DFT results

Sc3C2 (R-3m, no. 166), using the Sc3N2 cell parameters by GGA-PBEsol => lowest optical phonon at the zone centre (negative if imaginary) 142.8 cm⁻¹
VCrB2 (Amm2, no. 38) by r²SCAN => lowest optical phonon at the zone centre (negative if imaginary) 268.8 cm⁻¹
ZrSi4C5 (P3m1, no. 156), using the TiSi4C5 cell parameters by r²SCAN => lowest optical phonon at the zone centre (negative if imaginary) -32.49 cm⁻¹, mean electronic relative permittivity 9.328, long-wavelength refractive index (mean over directions) 3.054
BaPdSnSi2 (I4mm, no. 107) by GGA-PBEsol => lowest optical phonon at the zone centre (negative if imaginary) 85.49 cm⁻¹, resistivity from phonons at 300 K (in the basal plane) 15.23 μΩ cm, resistivity from phonons at 300 K (along c) 31.89 μΩ cm, electron-phonon coupling constant λ 0.418, electrons' mean free path at 300 K 8.966 nm
Gd2MnCo2 (Immm, no. 71) by r²SCAN (remark: not the ground state) => lowest optical phonon at the zone centre (negative if imaginary) 96.29 cm⁻¹
TaNbCu3Ag3 (P4mm, no. 99) by r²SCAN => lowest optical phonon at the zone centre (negative if imaginary) 36.36 cm⁻¹
wurtz-stannite Cu2CdSiSe4, +4.5% shear deformation between [100] and [001] by HSE => lowest optical phonon at the zone centre (negative if imaginary) 43.30 cm⁻¹
KSr2O6I (R-3, no. 148), ε_biax = +1.5% in the (11-20) plane by GGA-PBEsol => lowest optical phonon at the zone centre (negative if imaginary) 80.34 cm⁻¹, mean electronic relative permittivity 3.300, long-wavelength refractive index (mean over directions) 1.817
Cu3AsSe4 (P-43m) by PET-OMat-S (machine-learned potential) => lowest optical phonon at the zone centre (negative if imaginary) 52.74 cm⁻¹
Cu3SbS4 (P-43m, no. 215), -1.2% [111] uniaxial strain by GGA-PBEsol => lowest optical phonon at the zone centre (negative if imaginary) 69.95 cm⁻¹
YNiAl5 (P4/mmm) by GGA-PBEsol => lowest optical phonon at the zone centre (negative if imaginary) 154.5 cm⁻¹, resistivity from phonons at 300 K (in the basal plane) 8.650 μΩ cm, resistivity from phonons at 300 K (along c) 21.76 μΩ cm, electron-phonon coupling constant λ 0.245, electrons' mean free path at 300 K 14.63 nm
Sr4YSc7O16 (Pm, no. 6), at a pressure of 2 GPa by GGA-PBEsol => lowest optical phonon at the zone centre (negative if imaginary) 90.35 cm⁻¹, mean electronic relative permittivity 4.551, long-wavelength refractive index (mean over directions) 2.133
InB3N3P (R3m, no. 160) by GGA-PBEsol => lowest optical phonon at the zone centre (negative if imaginary) 97.27 cm⁻¹
ZnSiN2 (R3m, no. 160), at a pressure of 9 GPa by GGA-PBEsol => lowest optical phonon at the zone centre (negative if imaginary) 158.6 cm⁻¹, mean lattice thermal conductivity at 300 K 69.12 W/(m K), lattice thermal conductivity across the c axis at 300 K 77.97 W/(m K), lattice thermal conductivity along the c axis at 300 K 51.42 W/(m K), mean lattice thermal conductivity at 300 K with a single isotope of each element 82.41 W/(m K)
SrAgO2 (P4/mmm, no. 123), +1.6% [001] uniaxial strain by r²SCAN => lowest optical phonon at the zone centre (negative if imaginary) 97.28 cm⁻¹
Mg4Bi2O (I4/mmm, no. 139) by r²SCAN => lowest optical phonon at the zone centre (negative if imaginary) 65.26 cm⁻¹